Formula, Symmetry, Functional, Remark, Energy of H2O's fragments side by side in r2SCAN [eV]
(100)-oriented CaS12Sb4Y3 surface, Pm, r2SCAN, "on the first side of (100), O next to Y, H to S", -0.32
(10-10)-oriented Cu3Ga surface, P6_3/mmc, r2SCAN, "on (10−10), O next to Cu and Ga, H to Cu", -0.42